{"formula": "K form of B-substituted siliceous chabazite containing 0 Ge", "xc": "PBE-D3", "magnitude of the CO₂ adsorption energy [kJ mol⁻¹]": 43.0, "mass per unit volume [g/cm³]": 1.60, "diameter of the largest free sphere (D_f) [Å]": 3.2}